Simulation summary

[r2SCAN meta-GGA] Ti₃Rh₄Zn in P4/mmm: E above hull = 33 meV atom⁻¹, cohesive energy Ec = 5.46 eV per atom, DOS(EF) = 0.84 per eV per atom, band-structure Sommerfeld coefficient γ_band = 15.92 mJ/(mol K²), ρ_calc = 8.99 g/cm3
[r2SCAN meta-GGA] Fe₃CoSi₄ in R3: E above hull = 0.0 meV atom⁻¹, cohesive energy Ec = 5.01 eV per atom, DOS(EF) = 0.40 per eV per atom, band-structure Sommerfeld coefficient γ_band = 7.60 mJ/(mol K²), ρ_calc = 6.52 g/cm3
[r2SCAN meta-GGA] Ti10CSb6 in P-31m: E above hull = 0.0 meV atom⁻¹, cohesive energy Ec = 4.75 eV per atom, DOS(EF) = 0.56 per eV per atom, band-structure Sommerfeld coefficient γ_band = 22.3 mJ/(mol K²), ρ_calc = 6.77 g/cm3, formation energy per atom including spin-orbit coupling = -0.648 eV per atom
[r2SCAN meta-GGA] Ta₃C in R-3m: E above hull = 98 meV atom⁻¹, cohesive energy Ec = 8.30 eV per atom, DOS(EF) = 0.44 per eV per atom, band-structure Sommerfeld coefficient γ_band = 4.20 mJ/(mol K²), ρ_calc = 15.3 g/cm3, formation energy per atom including spin-orbit coupling = -0.443 eV per atom
[r2SCAN meta-GGA] Ba3AgSn in P21/m: E above hull = 55 meV atom⁻¹, cohesive energy Ec = 2.96 eV per atom, DOS(EF) = 0.43 per eV per atom, band-structure Sommerfeld coefficient γ_band = 5.00 mJ/(mol K²), ρ_calc = 5.19 g/cm3, formation energy per atom including spin-orbit coupling = -0.514 eV per atom
[r2SCAN meta-GGA] Na₂PbInF₈ in Pmmm: E above hull = 58 meV atom⁻¹, cohesive energy Ec = 3.88 eV per atom, DOS(EF) = 0.10 per eV per atom, band-structure Sommerfeld coefficient γ_band = 2.9 mJ/(mol K²), ρ_calc = 5.56 g/cm3, formation energy per atom including spin-orbit coupling = -2.652 eV per atom
[r²SCAN+rVV10] Sr2Pt3AuBi4 in P-4m2: E above hull = 64 meV atom⁻¹, cohesive energy Ec = 4.19 eV per atom, DOS(EF) = 0.37 per eV per atom, band-structure Sommerfeld coefficient γ_band = 8.7 mJ/(mol K²), ρ_calc = 11.54 g/cm3, formation energy per atom including spin-orbit coupling = -0.484 eV per atom
[r²SCAN+rVV10] K₃Pu₃VS₈ in R-3m: E above hull = 43 meV atom⁻¹, cohesive energy Ec = 4.66 eV per atom, DOS(EF) = 0.49 per eV per atom, band-structure Sommerfeld coefficient γ_band = 17.4 mJ/(mol K²), ρ_calc = 4.80 g/cm3, formation energy per atom including spin-orbit coupling = -1.759 eV per atom
[r2SCAN meta-GGA] EuAuAl in Pnma: E above hull = 0.0 meV atom⁻¹, cohesive energy Ec = 3.80 eV per atom, DOS(EF) = 0.57 per eV per atom, band-structure Sommerfeld coefficient γ_band = 4.02 mJ/(mol K²), ρ_calc = 9.31 g/cm3, formation energy per atom including spin-orbit coupling = -0.770 eV per atom
[r2SCAN meta-GGA] Sc₆Ir₅Cu in Cmmm: E above hull = 4 meV atom⁻¹, cohesive energy Ec = 6.30 eV per atom, DOS(EF) = 0.41 per eV per atom, band-structure Sommerfeld coefficient γ_band = 11.6 mJ/(mol K²), ρ_calc = 10.78 g/cm3, formation energy per atom including spin-orbit coupling = -0.976 eV per atom
[r²SCAN+rVV10] ordered Sr₂.₅Ca₀.₅Bi₂ in C2/m: E above hull = 89 meV atom⁻¹, cohesive energy Ec = 3.23 eV per atom, DOS(EF) = 0.02 per eV per atom, band-structure Sommerfeld coefficient γ_band = 0.25 mJ/(mol K²), ρ_calc = 5.50 g/cm3, formation energy per atom including spin-orbit coupling = -1.001 eV per atom
[r2SCAN meta-GGA] ordered Au₃Ga₀.₅Al₀.₅ in I4/mmm: E above hull = 80 meV atom⁻¹, cohesive energy Ec = 3.48 eV per atom, DOS(EF) = 0.34 per eV per atom, band-structure Sommerfeld coefficient γ_band = 3.24 mJ/(mol K²), ρ_calc = 15.37 g/cm3, formation energy per atom including spin-orbit coupling = -0.120 eV per atom
[r2SCAN meta-GGA] Mg₁₄ZnBi in Amm2: E above hull = 64 meV atom⁻¹, cohesive energy Ec = 1.73 eV per atom, DOS(EF) = 0.37 per eV per atom, band-structure Sommerfeld coefficient γ_band = 14.1 mJ/(mol K²), ρ_calc = 2.84 g/cm3, formation energy per atom including spin-orbit coupling = 0.003 eV per atom
[r2SCAN meta-GGA] Y₆SiSe₂S₃ in C2/m: E above hull = 9 meV atom⁻¹, cohesive energy Ec = 5.62 eV per atom, DOS(EF) = 0.34 per eV per atom, band-structure Sommerfeld coefficient γ_band = 9.7 mJ/(mol K²), ρ_calc = 4.96 g/cm3
[r2SCAN meta-GGA] Mn3FeS6 in R-3: E above hull = 53 meV atom⁻¹, cohesive energy Ec = 4.00 eV per atom, DOS(EF) = 0.31 per eV per atom, band-structure Sommerfeld coefficient γ_band = 7.4 mJ/(mol K²), ρ_calc = 3.88 g/cm3
[r²SCAN+rVV10] BaRuSi in Cmcm: E above hull = 8 meV atom⁻¹, cohesive energy Ec = 5.18 eV per atom, DOS(EF) = 0.58 per eV per atom, band-structure Sommerfeld coefficient γ_band = 4.08 mJ/(mol K²), ρ_calc = 5.09 g/cm3
[r2SCAN meta-GGA] ZrGa in I4₁/amd: E above hull = 0.0 meV atom⁻¹, cohesive energy Ec = 4.99 eV per atom, DOS(EF) = 0.47 per eV per atom, band-structure Sommerfeld coefficient γ_band = 2.22 mJ/(mol K²), ρ_calc = 6.96 g/cm3
[r2SCAN meta-GGA] La₃Pt₂Sn₇ in Cmmm: E above hull = 19 meV atom⁻¹, cohesive energy Ec = 4.63 eV per atom, DOS(EF) = 0.32 per eV per atom, band-structure Sommerfeld coefficient γ_band = 9.1 mJ/(mol K²), ρ_calc = 8.68 g/cm3, formation energy per atom including spin-orbit coupling = -0.791 eV per atom
[r2SCAN meta-GGA] VPd₅Cu₄ in Pmma: E above hull = 23 meV atom⁻¹, cohesive energy Ec = 4.23 eV per atom, DOS(EF) = 0.45 per eV per atom, band-structure Sommerfeld coefficient γ_band = 10.7 mJ/(mol K²), ρ_calc = 10.3 g/cm3
[r2SCAN meta-GGA] Sc₂RuGe in P4/mmm: E above hull = 88 meV atom⁻¹, cohesive energy Ec = 5.27 eV per atom, DOS(EF) = 0.31 per eV per atom, band-structure Sommerfeld coefficient γ_band = 2.88 mJ/(mol K²), ρ_calc = 6.27 g/cm3
[r²SCAN+rVV10] K₂PuHfTe₄ in P2/m: E above hull = 25 meV atom⁻¹, cohesive energy Ec = 4.03 eV per atom, DOS(EF) = 0.47 per eV per atom, band-structure Sommerfeld coefficient γ_band = 8.88 mJ/(mol K²), ρ_calc = 6.24 g/cm3, formation energy per atom including spin-orbit coupling = -1.226 eV per atom
[r2SCAN meta-GGA] V3Ru3Si2 in R3m: E above hull = 14 meV atom⁻¹, cohesive energy Ec = 5.91 eV per atom, DOS(EF) = 0.42 per eV per atom, band-structure Sommerfeld coefficient γ_band = 7.92 mJ/(mol K²), ρ_calc = 8.31 g/cm3
[r2SCAN meta-GGA] MgHf₃Ni₈ in R3m: E above hull = 30 meV atom⁻¹, cohesive energy Ec = 5.26 eV per atom, DOS(EF) = 0.54 per eV per atom, band-structure Sommerfeld coefficient γ_band = 15.2 mJ/(mol K²), ρ_calc = 10.77 g/cm3, formation energy per atom including spin-orbit coupling = -0.432 eV per atom
[r²SCAN+U] Cs₂CeTa₂O₇ in C2/m: E above hull = 39 meV atom⁻¹, DOS(EF) = 0.33 per eV per atom, band-structure Sommerfeld coefficient γ_band = 9.2 mJ/(mol K²), ρ_calc = 7.48 g/cm3, D(EF) with spin-orbit interaction = 0.32 per eV per atom